{"formula": "FeV(PO4)2F2", "sg": "P-1", "case": "at 300 K", "xc": "r2SCAN+U", "median heat-carrier MFP [nm]": 21, "κ-weighted median phonon speed [km s⁻¹]": 3.4, "median phonon scattering time for heat-carrying modes [ps]": 5.5}
{"formula": "tetragonal Pt4Zr3Sb4", "sg": "I-42m, tetragonal", "case": "600 K", "xc": "DFT-r2SCAN", "median heat-carrier MFP [nm]": 48, "κ-weighted median phonon speed [km s⁻¹]": 2.1, "median phonon scattering time for heat-carrying modes [ps]": 16}
{"formula": "hexagonal MoW3Te2Se6", "sg": "P-6m2, hexagonal", "case": "600 K", "xc": "r2SCAN+rVV10", "median heat-carrier MFP [nm]": 58, "κ-weighted median phonon speed [km s⁻¹]": 2.5, "median phonon scattering time for heat-carrying modes [ps]": 22}
{"formula": "OsSbS", "sg": "P21/c", "case": "at 300 K", "xc": "DFT-r2SCAN", "median heat-carrier MFP [nm]": 130, "κ-weighted median phonon speed [km s⁻¹]": 2.9, "median phonon scattering time for heat-carrying modes [ps]": 42}